According to HSE06+D3, CClF3 (Cmc21) (at p = 6 GPa) has a lowest q = 0 optical phonon frequency ν_opt (minus sign if imaginary) of 62.25 cm^-1.

According to PBEsol, Pb2ZnSnS4 (R-3m) has a lowest q = 0 optical phonon frequency ν_opt (minus sign if imaginary) of 29.40 cm^-1.

According to rVV10, Pt5S3Se5Te2 (P3m1) (at 2 GPa) has a lowest q = 0 optical phonon frequency ν_opt (minus sign if imaginary) of 21.83 cm^-1.

According to Hartree-Fock, CuZn2GaTe4 (I-42m) (ε_biax = +1.6% in the (100) plane, all other strains zero) has a lowest q = 0 optical phonon frequency ν_opt (minus sign if imaginary) of 58.75 cm^-1.